Computed values

[PET-MAD-S 1.6 (machine-learned potential)] CdSnS2 [I4/mcm]: volume of the unit cell (16 atoms) = 504.9 Å³, volume per atom = 31.56 Å³
[r2SCAN+U] Tl2NiGeO5 [P-1]: unit-cell volume (36 atoms) = 514.4 Å³, volume per atom = 14.29 Å³
[r²SCAN] GaO (gallium monoxide) [P41212]: unit cell volume (16 atoms) = 258.5 Å³
[rVV10] Cu3AgBr4Cl4 [C2/m]: cell volume V (24 atoms) = 588.2 Å³
[r2SCAN+U+rVV10] MnVO4 [Imma]: conventional cell volume = 249.4 Å³, number of formula units Z = 4, volume per atom = 10.39 Å³
[PET-OMAD-S (machine-learned potential)] Ta3Au2 [I4/mmm]: unit cell volume (Z = 2) = 172.0 Å³
[r²SCAN] CaTl2Bi2 [Cmcm] (remark: doubtful: it relaxed to a cell whose proportions differ from the given one's by over 8%): cell volume (Z = 4) = 635.4 Å³, volume per atom = 31.77 Å³
[r²SCAN] FePdPt2Ni4 [P-4m2]: cell volume V (Z = 2) = 202.3 Å³
[r²SCAN] Yb6Nb34C39 [I4/m]: cell volume = 1852 Å³, number of atoms in the cell = 158
[optPBE-vdW] BaPdP2 [Cmcm]: unit cell volume = 348.7 Å³, number of formula units Z = 4
[r²SCAN] B2 ScZn: cell volume V = 36.94 Å³, number of atoms in the cell = 2, volume per atom = 18.47 Å³
[r2SCAN+rVV10] Ca2ZrN2 [R-3m]: unit cell volume (hexagonal axes) = 258.4 Å³, number of atoms in the cell = 15
[GGA-PBEsol] SmCo3B2 [P6/mmm]: unit cell volume = 63.82 Å³, number of formula units Z = 1, volume per atom = 10.64 Å³
[r²SCAN] B2CO [I-4m2]: conventional cell volume (Z = 2) = 66.32 Å³, volume per atom = 8.290 Å³
[r²SCAN] ScZr4Te8 [R-3m]: conventional cell volume (hexagonal axes, Z = 3) = 1166 Å³
[SevenNet-l3i5+D3(BJ) (machine-learned potential)] AuInO2 [R-3m]: volume of the conventional unit cell (hexagonal axes, 12 atoms) = 180.7 Å³, volume per atom = 15.06 Å³
[r²SCAN] W3CrB3 [Cmcm]: unit cell volume = 293.4 Å³, number of atoms in the cell = 28
[r2SCAN+U+rVV10] K2AgVCl6 [C2/m]: unit-cell volume (Z = 2) = 510.0 Å³
[r2SCAN+D3(BJ)] HfZrS3Te [Cm]: unit cell volume (12 atoms) = 302.3 Å³
[GGA-PBE] Li8HfO6 [R-3]: cell volume (hexagonal axes, Z = 3) = 404.4 Å³, volume per atom = 8.988 Å³
[r2SCAN+U] Y2MgMnO6 [P21/c]: unit cell volume = 217.6 Å³, number of formula units Z = 2, volume per atom = 10.88 Å³
[PBE+D3(BJ)] GaAlN2 [P3m1]: unit cell volume = 43.88 Å³, number of formula units Z = 1, volume per atom = 10.97 Å³
[r2SCAN+rVV10] NbVO4 [I41md]: volume of the unit cell (Z = 4) = 262.6 Å³
[r²SCAN] Si4GeSn3 [Cm]: unit cell volume (16 atoms) = 409.0 Å³
[HSE06+D3] tetragonal bismuth oxychloride: unit cell volume = 107.8 Å³, number of formula units Z = 2
[GGA-PBEsol] BaCoOSe [Cmcm]: unit cell volume (Z = 4) = 315.4 Å³
[HSE06] MgAsP [Pna21]: unit cell volume (12 atoms) = 300.0 Å³
[r2SCAN+D4] Hg4S3Te [Pmn21]: conventional cell volume (16 atoms) = 445.6 Å³, volume per atom = 27.85 Å³
[LDA] rock salt strontium selenide: volume of the conventional unit cell = 230.8 Å³, number of atoms in the cell = 8
[PW91] Pb8S3Se5 [C2/m]: cell volume V = 938.3 Å³, number of formula units Z = 2
[r²SCAN] Ca4ZnO5 [I4]: unit cell volume = 260.4 Å³, number of formula units Z = 2
[r2SCAN+rVV10] antifluorite potassium telluride: conventional cell volume = 535.9 Å³, number of atoms in the cell = 12